crystal & theory & remark & result \\
\hline
MoPb/a-HfSiO4 stack & r²SCAN & a learned potential made the glass; this method failed a lab check: effective work function on HfO₂ & eWF 4.235 eV \\
ReRh/a-SiO2 stack & r²SCAN & a learned potential made the glass & eWF 4.347 eV; work function Φ of the detached electrode 4.516 eV; W_sep (unrelaxed) 0.697 J m-2 \\
Pb3Ru/a-HfSiO4 stack & r²SCAN & a learned potential made the glass; this method failed a lab check: effective work function on HfO₂ & eWF 4.23 eV \\
crystalline W on amorphous ZrO2 with 2 O/nm² between them & r²SCAN & a learned potential made the glass; this method failed its lab check & eWF 4.112 eV \\
Ti3Ba/a-HfO2 stack & r²SCAN & a learned potential made the glass; this method failed a lab check: effective work function on HfO₂ & eWF 3.293 eV \\
crystalline TaWC2/a-ZrO2 stack, with 7 interfacial O atoms per nm² & r²SCAN & a learned potential made the glass; this method failed its lab check & eWF 4.029 eV \\
Os3Au/a-SiO2 stack & r²SCAN & a learned potential made the glass & eWF 4.532 eV; work function Φ of the detached electrode 4.765 eV; W_sep (unrelaxed) 0.248 J m-2 \\
crystalline NbZrN2/a-HfO2 stack, with 2 interfacial O atoms per nm² & r²SCAN & a learned potential made the glass; this method failed its lab check & eWF 4.138 eV \\
PtSi3 on amorphous ZrO2 & r²SCAN & a learned potential made the glass; this method failed a lab check: effective work function on HfO₂ & eWF 3.88 eV \\
crystalline Nb3WC4/a-ZrO2 stack, with 7 interfacial O atoms per nm² & r²SCAN & a learned potential made the glass; this method failed its lab check & eWF 4.187 eV \\
Ni3La/a-ZrO2 stack & r²SCAN & a learned potential made the glass; this method failed a lab check: effective work function on HfO₂ & eWF 3.59 eV \\
largely disordered AgBa/a-ZrO2 stack & r²SCAN & a learned potential made the glass; this method failed its lab check & eWF 3.600 eV \\
Zn3Lu on amorphous HfO2 & r²SCAN & a learned potential made the glass; this method failed a lab check: effective work function on HfO₂ & eWF 3.442 eV \\
CoW/a-SiO2 stack & r²SCAN & a learned potential made the glass & eWF 4.36 eV; work function Φ of the detached electrode 4.45 eV; W_sep (unrelaxed) 1.48 J m-2 \\
Zn3Ni/a-Al2O3 stack & r²SCAN & a learned potential made the glass; this method failed a lab check: effective work function on HfO₂ & eWF 3.707 eV \\
crystalline Hf3NbN4 on amorphous HfSiO4 & r²SCAN & a learned potential made the glass; this method failed its lab check & eWF 4.855 eV \\
CrHf on amorphous HfO2 & r²SCAN & a learned potential made the glass; this method failed a lab check: effective work function on HfO₂ & eWF 3.50 eV \\
Os3Y on amorphous SiO2 & r²SCAN & a learned potential made the glass & eWF 3.41 eV; work function Φ of the detached electrode 2.70 eV; W_sep (unrelaxed) 1.88 J m-2 \\
crystalline W3Pb/a-HfO2 stack & r²SCAN & a learned potential made the glass; this method failed its lab check & eWF 3.956 eV \\
crystalline AlTa/a-Al2O3 stack & r²SCAN & a learned potential made the glass; this method failed its lab check & eWF 3.782 eV \\
Co3W/a-HfO2 stack & r²SCAN & a learned potential made the glass; this method failed a lab check: effective work function on HfO₂ & eWF 4.146 eV \\
crystalline TaAlN2/a-HfSiO4 stack, with 7 interfacial O atoms per nm² & r²SCAN & a learned potential made the glass; this method failed its lab check & eWF 4.277 eV \\
crystalline Ta3Al/a-Al2O3 stack & r²SCAN & a learned potential made the glass; this method failed its lab check & eWF 3.969 eV \\